Task: estimate the DFT-r2SCAN result for Ni2RhAl3 [P-3m1].
Answer: cell volume V (Z = 1) 74.04 Å³